DFT results

Within DFT-r2SCAN, γ-PbGe4O9 is found to have a high-frequency dielectric constant of 3.69, an ε_0 − ε_∞ of 10.4, a refractive index of 1.92, a n_max − n_min of 0.079, a normal-incidence reflectivity from ε_∞ of 0.099 and an α_e of 20.1 Å³ per formula unit. Experimentally, PbGe4O9 (otjisumeite) has a refractive index of 1.943 (single crystal, at 589 nm, greatest principal value). Within r²SCAN+rVV10, UAc2Ca3As6 (#12) is found to have an average QTAIM charge of Ca of 1.45 e, an average QTAIM charge of Ac of 1.81 e, an average QTAIM charge of U of 1.76 e and an average QTAIM charge of As of -1.62 e. monoclinic CuNb2O6 (P21/c) (at 600 K) was studied in DFT-r2SCAN, where its κ_L equals 2.4 W m-1 K-1, its k_L (no isotope scattering) equals 2.4 W m-1 K-1, its lattice thermal conductivity including grain-boundary scattering (100 nm grains) equals 2.1 W m-1 K-1, its lattice component of thermal diffusivity equals 0.71 mm²/s, its C_V equals 3.34 MJ/(m³ K) and its mode-heat-capacity-weighted average anharmonic linewidth as a percentage of frequency equals 4.8. MoVC2 (#160) (on the lattice of TiMoC2) was studied in DFT-PBEsol, where its basal-plane ρλ equals 12.91 10⁻¹⁶ Ω m² and its ρλ product along [001] equals 7.595 10⁻¹⁶ Ω m².